TiNb4C4 [I4/m] by DFT-r2SCAN (remark: the magnetic order is undecided) → net moment 0.04 μB per atom
ZrPuRb₂Te₄ [P2/m, monoclinic] by r2SCAN+rVV10 → net moment 0.75 μB per atom
AlMn₂TaC₂ [P6₃/mmc, hexagonal] by DFT-r2SCAN → net moment 0.00 μB per atom
YMnTe3 [C2/m] by r2SCAN+rVV10 (remark: the magnetic order is undecided) → net moment 0.00 μB per atom